Computed values

At the HSE06 + spin-orbit coupling level, stannite-type Cu2ZnGeTe4 shows a undoped conductivity over relaxation time (300 K) of 0.022 ×10¹⁸ per Ω m s, a undoped conductivity over relaxation time (600 K) of 0.47 ×10¹⁸ per Ω m s and a undoped conductivity over relaxation time (900 K) of 1.7 ×10¹⁸ per Ω m s. According to DFT (r2SCAN), NH6PO4 (monoammonium phosphate) (I-42d, #122) has a largest electrons' part of the Pockels coefficient of 0.54 pm/V. According to DFT (r2SCAN), Sc3Hf3NbN8 (R-3m, #166) has a field gradient Vzz (Sc) of 0.40 ×10²¹ V/m², a field gradient's asymmetry (Sc) of 0.18, a quadrupole coupling size (Sc) of 2.15 MHz, a highest NQR line (Sc) of 0.459 MHz, a field gradient Vzz (Hf) of -3.61 ×10²¹ V/m² and a field gradient's asymmetry (Hf) of 0.53. According to r2SCAN+rVV10, P-3m1 PtTe2(0001) on Fm-3m GeTe(111) (remark: this method failed a lab check: work of separation) has a work of separation of 0.578 J/m².